Computed values

SrAgScSe3 (C2/m) by r2SCAN -> elastic stiffness C44 28.3 GPa, elastic stiffness C55 22.1 GPa, elastic stiffness C66 23.7 GPa, elastic stiffness C15 0.7 GPa, elastic stiffness C25 0.2 GPa, elastic stiffness C35 2.0 GPa
C33Si31 (P-43m) by HSEsol -> ρ_calc 3.28 g/cc, signed distance to the hull of all other phases (positive above) 49 meV atom⁻¹
Ti6Nb3NiPd2 (Cmmm), +2.25% shear strain between [100] and [001] by PET-OMat-S (machine-learned potential) -> minimum optical phonon frequency ω_min at the Γ point (imaginary modes negative) 64.89 cm⁻¹
B3Cr5 (I4/mcm), +1.5% equibiaxial strain in (001) by r2SCAN -> average DOS within approximately ±0.4 eV of the Fermi level 0.764 states/eV per atom, E(ε) − E(0) 7.951 meV atom⁻¹, average in-plane normal stress (+ tensile, − compressive) 9.208 GPa
hexagonal cesium cadmium bromide, holes by r²SCAN+SOC -> Seebeck coefficient at 600 K and a carrier concentration of 1e+18 cm⁻³ 705 μV K⁻¹, Seebeck coefficient at 600 K and a carrier concentration of 1e+19 cm⁻³ 507 μV K⁻¹, Seebeck coefficient at 600 K and a carrier concentration of 1e+20 cm⁻³ 315 μV K⁻¹, Seebeck coefficient at 600 K and a carrier concentration of 1e+21 cm⁻³ 134 μV K⁻¹
titanite-type AlCaO5Ta, substitutional Mg impurity at the Al site (MgAl) by r²SCAN with HSE06 band edges -> number of unpaired spins in charge state +2 1, number of unpaired spins in charge state +1 0.00, number of unpaired spins in charge state 0 1, number of unpaired spins in charge state -1 0.00
AlCuGeS4 (I-4), Al on the Ge site (AlGe) by r²SCAN with HSE06 band edges (remark: further charges may be stable) -> number of unpaired spins in charge state 0 1, number of unpaired spins in charge state -1 0.00
ThCr2Si2-type As2Rh2Sr by r2SCAN -> bulk elastic modulus 85 GPa
WNi12Ge3 (P4/mmm) by r2SCAN -> shortest Ni–Ge bond length 2.46 Å, shortest Ni–Ni distance 2.50 Å, shortest W–Ni bond length 2.51 Å
Bi3La10Sn3 (P-62m) by r2SCAN -> g(EF) 0.59 per eV per atom
Cl6CoMnTl (P1) by r²SCAN+U+rVV10 -> μ_0M_s 0.050 T
chloroaniline (C6H6ClN) (P21/c) by r²SCAN+rVV10 shifted to the HSE06 gap -> index of refraction for b-polarized light (589 nm) 1.72, n (λ = 589 nm, E at 22° to c) 1.73, index of refraction at 26° to the a-axis for a wavelength of 589 nm 1.87
AlCl6Cs2Na (Fm-3m) by r²SCAN+rVV10 -> Cs-site Vzz 0.00 ×10²¹ V/m², Na-site Vzz 0.00 ×10²¹ V/m², Al-site Vzz 0.00 ×10²¹ V/m², Cl-site Vzz 11.4 ×10²¹ V/m², quadrupole asymmetry parameter for chlorine 0.00, Cl quadrupolar coupling constant CQ (absolute value) 22.4 MHz
C2GeTi4 (Cmcm) by r2SCAN -> n(Ti 3d) per atom summed over filled states 2.8, centroid of the occupied Ti 3d PDOS (EF = 0) -2.31 eV, n(Ge 4s) per atom summed over filled states 1.4, centroid of the occupied Ge 4s PDOS (EF = 0) -9.18 eV, n(Ge 4p) per atom summed over filled states 3.2, centroid of the occupied Ge 4p PDOS (EF = 0) -3.04 eV
AlAs0.4375Sb0.5625/GaP0.25Sb0.75 on InP(001) by HSE06+SOC -> CBO (GaP0.25Sb0.75 − AlAs0.4375Sb0.5625) -0.077 eV, VBO (AlAs0.4375Sb0.5625 − GaP0.25Sb0.75) -0.544 eV, calculated bandgap of AlAs0.4375Sb0.5625 1.480 eV, calculated bandgap of GaP0.25Sb0.75 0.858 eV
CaNi2O4 (P2/c), neutral Ni vacancy (VNi), Wyckoff site 4g, x = 0.24, y = 0.5, z = 0.99, nickel-rich environment by r²SCAN+U -> variation of the total magnetic moment 0.0 Bohr magnetons
Cu4FeSc5 (P4/mmm) by r2SCAN -> ε1 at 633 nm -1.9, imaginary part of the dielectric function at 633 nm 7.9
C12H14I2N2O8 (P-1) by r²SCAN+rVV10 -> average volume of carbon atoms by Bader partitioning 10.3 Å3, average volume of hydrogen atoms by Bader partitioning 5.3 Å3, average volume of oxygen atoms by Bader partitioning 18.9 Å3, average volume of nitrogen atoms by Bader partitioning 10.8 Å3, average volume of iodine atoms by Bader partitioning 13.2 Å3
scheelite hafnium germanate, (001) surface plane, on: cation by r2SCAN -> E_ads(H2O) on a metal or metalloid ion -1.02 eV, E_ads(NH3) on a metal or metalloid ion -1.08 eV, ΔΔE_ads(H2O − NH3) at a metal/metalloid ion site 0.06 eV
perovskite O3ScV, (001) surface plane, top layer O, then 2 O and Sc by r²SCAN+U -> outward relaxation of surface O atoms relative to the slab center -0.98 Å
BaGe2Pd (Pmmn) by r2SCAN -> ωp,mid/ωp,max (principal values) 0.89, fraction of incident solar radiation absorbed by a flat surface 53 %, daylight transmittance at a film thickness of 10 nm 37 %, quasi-static Q_LSPR (−ε1/ε2) at 633 nm 0.00, reflectivity at 633 nm 42 %, reflectivity difference ΔR between polarisations at λ = 633 nm 7 points
MgSc2Zr3N6 (C2/m) by r2SCAN -> n(Sc 3d) per atom summed over filled states 1.5, centroid of the occupied Sc 3d PDOS (EF = 0) -3.98 eV, n(Zr 4d) per atom summed over filled states 2.3, centroid of the occupied Zr 4d PDOS (EF = 0) -4.55 eV, n(N 2p) per atom summed over filled states 4.3, centroid of the occupied N 2p PDOS (EF = 0) -4.49 eV
α-zinc diphosphide, substitutional S impurity at the P site (SP), crystallographic site 8b, atomic coordinates (0.01, 0.02, 0.37) by HSE06 -> charge-state transition level (1+/0) referenced to the VBM 1.62 eV, charge-state transition level (1+/0) under the CBM 0.52 eV, charge-state transition level (0/1-) referenced to the VBM 1.71 eV, charge-state transition level (0/1-) under the CBM 0.44 eV
O5PdS2 (C2/c), +2.4% equibiaxial strain in (010) by rev-vdW-DF2 -> calculated direct gap Eg,dir 0.725 eV